[PET-OMAD-S (machine-learned potential)] epsilon-HfH2 (I4/mmm): coefficient of linear expansion at 300 K averaged over the three principal axes = 5.732 10⁻⁶/K, Grüneisen parameter at 300 K = 1.342, constant-pressure heat capacity (Cp) at 300 K = 30.27 J/(mol K), 298.15 K entropy = 42.06 J/(mol K)
[PET-OMAD-S (machine-learned potential)] B2 RuTi (Pm-3m): coefficient of linear expansion at 300 K averaged over the three principal axes = 7.759 10⁻⁶/K, Grüneisen parameter at 300 K = 1.787, constant-pressure heat capacity (Cp) at 300 K = 46.16 J/(mol K), 298.15 K entropy = 53.68 J/(mol K)
[DFT (PBEsol)] B1 yttrium monosulfide (YS), pressure: 1 GPa: coefficient of linear expansion at 300 K averaged over the three principal axes = 10.27 10⁻⁶/K, Grüneisen parameter at 300 K = 1.760, constant-pressure heat capacity (Cp) at 300 K = 46.78 J/(mol K), 298.15 K entropy = 58.96 J/(mol K)
[DFT (PBEsol)] hcp magnesium (Mg): coefficient of linear expansion at 300 K averaged over the three principal axes = 23.14 10⁻⁶/K, Grüneisen parameter at 300 K = 1.508, constant-pressure heat capacity (Cp) at 300 K = 24.49 J/(mol K), 298.15 K entropy = 31.52 J/(mol K); vs lab value: linear thermal expansion coefficient = 26 10⁻⁶/K (hexagonal), Grüneisen parameter = 1.51 (expansion), heat capacity = 24.89 J/(mol K) (near room temperature), standard entropy = 7.77 cal/(mol K) (298 K, heat capacity integration)
[PET-OMAD, anharmonic (SCPH), at 300 K (on a structure that the potential relaxed and DFT didn't)] PbGeTe2 (R-3m), temperature: 300: volume at 300 K from SCPH with a machine-learned potential = 29.97 Å^3/atom, S_vib (300 K, SCPH, MLIP) = 200.8 J/(mol K)
[r2SCAN, quasi-harmonic to first order, at constant pressure, with the electrons' part, if any] SrVO6P (P21/c): r2SCAN isobaric heat capacity at 300 K = 154.8 J/(mol K)
[DFT (PBEsol)] Sc3SnC (Pm-3m): lowest ω_opt(Γ) (< 0 if imaginary) = 145.5 1/cm, coefficient of linear expansion at 300 K averaged over the three principal axes = 8.187 10⁻⁶/K, Grüneisen parameter at 300 K = 1.335, constant-pressure heat capacity (Cp) at 300 K = 110.30 J/(mol K), 298.15 K entropy = 128.55 J/(mol K)
[PET-OMAD-S (machine-learned potential)] ordered Cd0.5Zn0.5Te (P3m1): 298.15 K entropy = 89.12 J/(mol K)
[PBEsol+DMFT at 600 K] actinium cobalt bromide (AcCoBr) (P-3m1), double counting: following, kelvin: 600: magnetic-ion contribution to the states at the poorer edge of the DMFT gap (0 if there is no gap or a wide band sets it) = 0.0 %, electronic heat capacity coefficient by DMFT = 13.5 mJ/(mol K²)
[DFT (PBEsol)] C15 BiAu2: lowest ω_opt(Γ) (< 0 if imaginary) = 19.05 1/cm, coefficient of linear expansion at 300 K averaged over the three principal axes = 17.16 10⁻⁶/K, Grüneisen parameter at 300 K = 3.214, constant-pressure heat capacity (Cp) at 300 K = 78.06 J/(mol K), 298.15 K entropy = 166.89 J/(mol K)
[PET-OMAD-S (machine-learned potential)] NaCl-type tin antimonide (SnSb): coefficient of linear expansion at 300 K averaged over the three principal axes = 18.97 10⁻⁶/K, Grüneisen parameter at 300 K = 2.151, constant-pressure heat capacity (Cp) at 300 K = 50.84 J/(mol K), 298.15 K entropy = 94.34 J/(mol K); vs lab value: SnSb (phase not stated): linear thermal expansion coefficient = 15.8 10⁻⁶/K (298 K)
[DFT (PBEsol)] Ba-Ag-Bi compound BaAgBi (P63/mmc): lowest ω_opt(Γ) (< 0 if imaginary) = 26.66 1/cm, coefficient of linear expansion at 300 K averaged over the three principal axes = 14.59 10⁻⁶/K, linear thermal expansivity normal to the c-axis at 300 K = 14.77 10⁻⁶/K, linear thermal expansivity along c at 300 K = 14.23 10⁻⁶/K, Grüneisen parameter at 300 K = 1.245, constant-pressure heat capacity (Cp) at 300 K = 75.03 J/(mol K)
[a learned potential, harmonic, at constant volume, on a structure that the potential relaxed and DFT didn't] Pb5Bi2O4F8 (I4/mmm): harmonic phonon heat capacity at 298 K calculated with a machine-learned potential = 435 J/(mol K)
[PBEsol, harmonic] Mg3BeSe4 (I-42m): ratio of upper to lower edge frequency of the lowest phonon band gap (PBEsol, 1 if no gap) = 1.32, ZPE (PBEsol) = 40.0 meV/atom, phonon entropy at 298 K calculated with the PBEsol functional = 244.0 J/(mol K)
[PBEsol, harmonic] manganese nickel phosphide (MnNiP) (P4/nmm), element: Ni: ratio of upper to lower edge frequency of the lowest phonon band gap (PBEsol, 1 if no gap) = 1.19, ZPE (PBEsol) = 47.1 meV/atom, phonon entropy at 298 K calculated with the PBEsol functional = 71.1 J/(mol K), constant-volume heat capacity at 298 K (PBEsol, harmonic approximation) = 65.4 J/(mol K), average Ni vibrational frequency (PBEsol) = 228 1/cm, PBEsol rms displacement of Ni along one axis at 298 K = 0.066 Å
[PET-OMAD-S (machine-learned potential)] β-cristobalite-type GeO2 (I-42d): lowest ω_opt(Γ) (< 0 if imaginary) = 153.1 1/cm, coefficient of linear expansion at 300 K averaged over the three principal axes = 1.032 10⁻⁶/K, Grüneisen parameter at 300 K = 0.043, constant-pressure heat capacity (Cp) at 300 K = 53.40 J/(mol K), 298.15 K entropy = 58.89 J/(mol K); vs lab value: GeO2 (amorphous): linear thermal expansion coefficient = 7.6 10⁻⁶/K (298 to 573 K); GeO2 (phase not stated): standard entropy = 13.21 cal/(mol K) (298 K); GeO2 (rutile, P42/mnm): Grüneisen parameter = 1.166 (293 K, thermal, from Hill average bulk modulus, ultrasonic pulse); GeO2 (trigonal, C8 type, P3121): heat capacity = 52.09 J/(mol K) (298 K)